First-principles data

formula, symmetry, system, observed, method, calculated E_gap [eV]
rubidium copper zinc fluoride (Rb₂CuZnF₆), #123, -, -, HSE06, 2.47
calcium actinium chromium oxide (CaAcCr₂O₈), #119, -, -, HSE06, 1.67
zirconium palladium germanide (ZrPdGe), #62, -, -, HSE06, 0.00
cotunnite (PbCl2), Pnma, on the r2SCAN+rVV10 structure, "band gap = 4.88 eV (orthorhombic, 298 K)", HISS, 5.22